{"compound": "Mg3Co4Si4", "space_group": "I-43m", "method": "r²SCAN", "enthalpy of formation [eV atom⁻¹]": -0.31}
{"compound": "IrPbAg2Br8", "space_group": "P2/m", "method": "r2SCAN+rVV10", "net spin moment μ_S from a spin-orbit calculation [μB per formula unit]": 0.00}